## Hf1 P2 V3 (I4mm, No. 107), biaxial ε∥ = -1.5%, (110) plane
PBEsol+DMFT results
largest lasting moment of a d shell in the paramagnet: 0.465 μB
largest instantaneous moment of a d shell: 1.943 μB
mass enhancement of the quasiparticles: 1.292

## Cu1 Fe2 Pt3 (P4/mmm, No. 123)
PBEsol+DMFT results
largest lasting moment of a d shell in the paramagnet: 2.580 μB
largest instantaneous moment of a d shell: 2.813 μB